formula  space group  functional  result
SrZrO2S  #99  PET-OMAD-S (machine-learned potential)  cell volume (Z = 1) 89.96 Å³
Ta2Nb  #129  hybrid DFT (HSE06)  cell volume (6 atoms) 107.6 Å³
Ag2ZrCl6  #148  PET-MAD-S 1.6 (machine-learned potential)  cell volume (hexagonal axes, Z = 3) 688.0 Å³
Co2RuSb4  #12  r2SCAN+rVV10  cell volume (Z = 2) 266.7 Å³
In4Cl3F  #31  r2SCAN+rVV10  cell volume 425.6 Å³; number of atoms in the cell 16
enargite-type Cu3PSe4  -  SevenNet-l3i5 (machine-learned potential)  cell volume (16 atoms) 335.8 Å³
AgPbP  #160  DFT-LDA  cell volume (hexagonal axes) 249.4 Å³; number of atoms in the cell 9
Li2SeO4  #91  MACE-MPA-0+D3(BJ) (machine-learned potential)  cell volume 278.2 Å³; number of formula units Z 4
Sc2Ni4P3  #189  DFT (r2SCAN)  cell volume (36 atoms) 466.6 Å³
AlSc4InN6  C2/m  PET-OMAD-S (machine-learned potential)  cell volume 262.6 Å³; number of atoms in the cell 24; volume per atom 10.94 Å³
ordered MgSn0.5Si0.5As2  #82  DFT (r2SCAN)  cell volume (16 atoms) 407.0 Å³; volume per atom 25.44 Å³
Fe5CoAl6  P2/m  DFT (r2SCAN)  cell volume (12 atoms) 148.0 Å³
Sc2SiGe  Pm  DFT (PBEsol)  cell volume (4 atoms) 72.34 Å³; volume per atom 18.09 Å³
Au3Cu2BiIn2Sn  #156  PBE+D3(BJ)  cell volume 197.4 Å³; number of atoms in the cell 9
rock-salt ZnS  Fm-3m  DFT (PBEsol)  cell volume (Z = 4) 126.1 Å³
VSnPtTe6  #8  DFT (PBEsol)  cell volume 478.5 Å³; number of atoms in the cell 18; volume per atom 26.58 Å³